Crystal & Space group & Case & Functional & Remark & Result \\
\hline
Y$_{2}$WO$_{6}$ & No. 19 & - & r²SCAN & without LO-TO splitting & ω$_{max}$(Γ) 843 cm-1 \\
Mg$_{2}$RhAg$_{2}$ & No. 65 & - & r²SCAN & - & CIELAB lightness L* 84; a* value 2; CIELAB yellow-blue coordinate b* 6; CIELAB chroma C* 7 \\
trirutile LiFe$_{2}$F$_{6}$ & No. 102 & - & r2SCAN+U & - & Fe–F nearest-neighbor distance 1.93 Å; Li–F nearest-neighbor distance 1.99 Å \\
gamma-FeO(OH) & No. 36 & 600 K & r2SCAN+U+rVV10 & - & median velocity of phonons carrying heat along the best-conducting direction 3.6 km s⁻¹; κ-weighted median phonon lifetime for transport along the most conductive direction 5.3 ps \\
ZrVTe$_{4}$ & No. 10 & - & rVV10 & - & mean atomic volume 28.9 Å3/atom \\
Ba2AgCuP2 & P-6m2 & - & HSE & - & minimum optical phonon frequency ω$_{min}$ at the Γ point (imaginary modes negative) 69.95 cm-1 \\
amorphous Si3N4 & - & Nb on Si's site & HSE & this method missed its lab check in oxides; a learned potential made the glass & spread (1σ) across sites of the vertical defect level above E$_{v}$ for charge +1 to 0 0.32 eV; spread (1σ) across sites of the vertical defect level above E$_{v}$ for charge 0 to +1 0.25 eV; spread (1σ) across sites of the vertical defect level above E$_{v}$ for charge 0 to -1 0.32 eV; spread (1σ) across sites of the vertical defect level above E$_{v}$ for charge -1 to 0 0.67 eV \\
Tl$_{2}$WCl$_{8}$ & No. 12 & - & r2SCAN+rVV10 & - & calculated band-gap energy 0.09 eV \\
Ba$_{5}$Ru$_{2}$O$_{10}$ & No. 20 & 300 K & r²SCAN & - & phonon frequency below which 50% of the heat is carried for a grain size of 100 nm 44 cm-1; phonon frequency below which 90% of the heat is carried for a grain size of 100 nm 437 cm-1 \\
C9H9ClO3 & P21 & - & r2SCAN+rVV10 & - & density of states effective mass for electrons 8.5 m0; N$_{c}$ at 300 K 6.3e+20 per cm³; ΔE to next CB 0.12 eV; hole effective mass m$_{h}$* 3.3 m0; m$_{dh}$* 3.3 m0; effective density of states in the valence band at 300 K 1.5e+20 per cm³ \\
Rb$_{3}$Cm(PO$_{4}$)$_{2}$ & No. 164 & - & r2SCAN shifted to the HSE06 gap & - & photon energy at which the direct absorption coefficient reaches 1 μm⁻¹ 6.69 eV; calculated absorption onset energy minus bandgap 0.69 eV; photon energy at which the direct absorption coefficient reaches 10 μm⁻¹ 7.79 eV; direct absorption coefficient at 589 nm 0.00 per μm; ideal solar cell efficiency η (thickness L = 0.5 μm, direct absorption) 0.0 % \\
C15 TiCr$_{2}$ & - & (311)-oriented surface, nonmagnetic calculation & r²SCAN & - & surface energy 3.21 J/m2 \\
BaNiCuZn & No. 160 & - & r²SCAN & - & spectral reflectance R(λ) at 450 nm 55 %; spectral reflectance R(λ) at 550 nm 56 %; spectral reflectance R(λ) at 633 nm 59 %; spectral reflectance R(λ) at 650 nm 59 % \\
Sr$_{14}$Sn$_{3}$As$_{12}$ & No. 146 & - & r2SCAN and r2SCAN+rVV10 & - & refractive index for light polarized perpendicular to the c axis 3.088; refractive index n$_{c}$ (E ∥ c) 3.050 \\
YRu$_{4}$B$_{4}$ & No. 142 & (110)-oriented surface, terminated by B over Ru & r²SCAN & - & vacuum work function 4.36 eV \\
SrBeSbH & No. 156 & - & PBEsol+D3(BJ) & - & hole eff. mass (directional harmonic avg.) 0.728 m0 \\